Ti3Pt4As4 (I-42m) | DFT-r2SCAN | electrons per atom (filled shells, Ti 3d) 2.8 | band centre from the valence band top (filled shells, Ti 3d) -2.27 eV | electrons per atom (filled shells, Pt 5d) 8.8 | band centre from the valence band top (filled shells, Pt 5d) -4.11 eV | electrons per atom (filled shells, As 4s) 1.7 | band centre from the valence band top (filled shells, As 4s) -11.43 eV
ZnCrP2O7 (P21/c) | r2SCAN+U (remark: the magnetic order is undecided) | largest atomic moment 3.12 μB | magnetisation 0.00 T | lead of parallel spins over the best other order 0.0 meV per magnetic atom
YCuZn2 (Cmcm) | DFT-r2SCAN | nearest neighbours (Cu–Zn) 2.53 Å | nearest neighbours (Y–Cu) 2.77 Å
Ba2LaCu5S6 (C2/m), at 300 K | DFT-r2SCAN | lattice thermal conductivity (a) 0.90 W/(m K) | lattice thermal conductivity (b) 1.6 W/(m K) | lattice thermal conductivity (c) 0.95 W/(m K)
MoSeS (P-6m2), evaluated at temperature T = 600 K | r2SCAN+rVV10 | lattice thermal conductivity (a) 34 W/(m K) | lattice thermal conductivity (b) 34 W/(m K) | lattice thermal conductivity (c) 0.80 W/(m K)
Fr2LiCrCl6 (P-3m1) | r2SCAN+U+rVV10 | mean spins with what they induce (Cr) 3 μB
KSnH (Ama2) | BEEF-vdW | volume 29.5 Å³/atom
Li3Pd4Ga2 (P-3m1) | DFT-r2SCAN | states at the Fermi level per eV per atom of its element (Pd 4d) 0.16 | states at the Fermi level per eV per atom of its element (Ga 4s) 0.069 | states at the Fermi level per eV per atom of its element (Ga 4p) 0.47
Al6C3N2 (R-3m) | HSE06+SOC | undoped conductivity over relaxation time (300 K) 0.0043 ×10¹⁸ per Ω m s | undoped conductivity over relaxation time (600 K) 0.41 ×10¹⁸ per Ω m s | undoped conductivity over relaxation time (900 K) 2.1 ×10¹⁸ per Ω m s
TaNbTi2C2 (P3m1) | DFT-PBEsol | lowest optical phonon at the zone centre (negative if imaginary) -83.84 cm⁻¹
cubic Ir(110) grown on orthorhombic ZrGeTe4(010) | r2SCAN+rVV10 (remark: this method failed a lab check: work of separation) | work of separation 2.19 J/m²
NaMoSbO5 (P21/c) | r2SCAN shifted to the HSE06 gap | refractive index at long wavelengths 1.97 | electronic permittivity 3.89 | refractive index at 589 nm 2.03 | birefringence at long wavelengths 0.023 | birefringence at 589 nm 0.031 | Abbe number 22